{"compound": "Sc4As2TeSe", "space_group": "P2/m", "method": "DFT-r2SCAN", "shear modulus [GPa]": 54.2, "modulus of elasticity in tension [GPa]": 133, "Poisson's ratio": 0.23, "volumetric mass density [g/cm³]": 5.11, "bulk modulus −V(∂P/∂V) [GPa]": 82.3, "A^U": 0.46}
{"compound": "SiAs4Se8", "space_group": "F-43m", "system": "Se on Si's site, in the growth that favours it most", "method": "r2SCAN+rVV10 with HSE06 band edges", "charge-state +2 formation energy (EF at the VB maximum) [eV]": 1.43, "charge-state +1 formation energy (EF at the VB maximum) [eV]": 1.23, "charge-state 0 formation energy (EF at the VB maximum) [eV]": 0.51, "charge-state -1 formation energy (EF at the VB maximum) [eV]": 1.31, "charge-state -2 formation energy (EF at the VB maximum) [eV]": 1.83}